Simulation summary

We ran HSE06 on MgCd4Se5 (R3m) and found that its volume of the unit cell (hexagonal axes) is 853.9 Å³, its number of atoms in the cell is 30 and its volume per atom is 28.46 Å³.
When alpha-cristobalite GeO2 is calculated with PBE, the cell volume V is 188.7 Å³ and the number of formula units Z is 4.
We ran PBE on ZrNbO4 (Pmc21) and found that its cell volume is 139.0 Å³, its number of formula units Z is 2 and its volume per atom is 11.58 Å³.
We ran HSE06+D3 on H6S2IBr (R3m) and found that its unit cell volume (hexagonal axes, Z = 3) is 524.8 Å³.
We ran Stillinger-Weber (force field) on tetragonal Zn7S5Se2 (I-4m2, No. 119) and found that its volume of the unit cell is 580.7 Å³ and its number of atoms in the cell is 28.
We ran BEEF-vdW on tetragonal Al4LiIr5 (P4/mmm, No. 123) and found that its cell volume is 135.0 Å³, its number of atoms in the cell is 10 and its volume per atom is 13.50 Å³.
We ran PBEsol on rhombohedral ZrBi2PbO6 (R32, No. 155) and found that its conventional cell volume (hexagonal axes) is 488.8 Å³ and its number of atoms in the cell is 30.
When orthorhombic AlMn2P2 (Cmmm, No. 65) is calculated with MACE-MPA-0 (machine-learned potential) (remark: doubtful: it relaxed to a cell whose proportions differ from the given one's by over 8%), the volume of the conventional unit cell is 145.7 Å³ and the number of atoms in the cell is 10.
We ran PBEsol on orthorhombic AuMg2Sr2 (Immm, No. 71) and found that its volume of the conventional unit cell is 298.4 Å³, its number of atoms in the cell is 10 and its volume per atom is 29.84 Å³.
When orthorhombic Al3Cu2Rh (Fmm2, No. 42) is calculated with MACE-MPA-0 (machine-learned potential), the unit-cell volume (Z = 4) is 337.5 Å³.
When La2PoTe (P4/mmm) is calculated with PBEsol, the unit cell volume is 135.3 Å³ and the number of atoms in the cell is 4.
When 1T-NbS2 is calculated with rVV10, the unit cell volume (3 atoms) is 59.76 Å³.
We ran PBEsol on monoclinic Ga3AlAs2Bi2 (Cm, No. 8) and found that its cell volume is 430.7 Å³ and its number of formula units Z is 2.
When orthorhombic ZnCd3Te4 (Pmc2_1, No. 26) is calculated with HSE06, the cell volume is 539.0 Å³ and the number of atoms in the cell is 16.
We ran PBE on HfZrO4 (R-3m) and found that its unit-cell volume (hexagonal axes) is 198.8 Å³ and its number of atoms in the cell is 18.
When TbH2 (Fm-3m) is calculated with r²SCAN, the cell volume (Z = 4) is 142.3 Å³.
When fcc Ir is calculated with PBEsol, the conventional cell volume is 56.16 Å³ and the number of atoms in the cell is 4.
We ran r²SCAN on TaRh (P4/mmm) and found that its volume of the conventional unit cell (2 atoms) is 31.22 Å³ and its volume per atom is 15.61 Å³.
When trigonal ScCeS2 (P-3m1, No. 164) is calculated with PBE, the volume of the unit cell (4 atoms) is 83.48 Å³.
We ran PBE on RuMnO4 (Cmmm) (remark: doubtful) and found that its cell volume V (12 atoms) is 121.0 Å³.
We ran LDA on Ge4SSeTe2 (Pm) and found that its unit cell volume is 193.5 Å³ and its number of atoms in the cell is 8.
We ran r²SCAN on YGa6 (P4/nbm) and found that its unit cell volume is 264.2 Å³ and its number of atoms in the cell is 14.
We ran r²SCAN on trigonal Ga2Pd2YCa (P-3m1, No. 164) and found that its unit cell volume (6 atoms) is 124.6 Å³.
When HfNbAl4 (F-43m) is calculated with WC, the unit cell volume (24 atoms) is 391.5 Å³.